Computed values

MoSeTe in Pm | PBE+D3(BJ) | conventional cell volume (12 atoms): 265.2 Å³